{"formula": "Al2HfO5", "sg": "No. 63", "xc": "r²SCAN", "electron effective mass along [100] [m₀]": 0.65, "effective mass of electrons along the crystallographic c axis [m₀]": 1.1, "electron m* (∥ b) [m₀]": 1.9}
{"formula": "Ta5RuPt4", "sg": "P4/mmm", "xc": "r²SCAN", "ε″ (interband, 0.5 eV)": 86, "ε″ (interband, 0.75 eV)": 56, "ε″ (interband, 1 eV)": 35, "ε″ (interband, 1.25 eV)": 29, "ε″ (interband, 1.5 eV)": 28, "ε″ (interband, 2 eV)": 29}
{"formula": "Li2AgIn2 (0001) surface", "sg": "No. 166", "xc": "r²SCAN", "workfunction [eV]": 2.76}
{"formula": "Ba2Pt2Ag", "sg": "No. 71", "xc": "r²SCAN", "density of states at the Fermi energy [per eV per atom]": 0.32}